DFT results

* AuO$_6$RhTe (P-31c, No. 163): DFT-r2SCAN absolute local spin moment on Au including SOC 0.60 μ_B
* Ag$_2$O$_2$Te (P-3m1, No. 164): r2SCAN+rVV10 E$_f$ -0.43 eV atom⁻¹
* C$_8$H$_8$BiCl$_3$N$_4$ (P-1, No. 2): r2SCAN+rVV10 average Bi Bader charge 1.78 e, average C Bader charge 0.56 e, average N Bader charge -1.31 e, average H Bader charge 0.12 e, average Cl Bader charge -0.66 e
* Br$_6$GaLiPb$_2$ (R3, No. 146): r2SCAN+rVV10 Pb 6s PDOS per atom integrated over occupied states 2.0, mean energy of the filled lead 6s states measured from the valence band edge -7.13 eV, Pb 6p PDOS per atom integrated over occupied states 1.3, Ga 4s PDOS per atom integrated over occupied states 2.0, mean energy of the filled gallium 4s states measured from the valence band edge -2.92 eV, Ga 4p PDOS per atom integrated over occupied states 0.9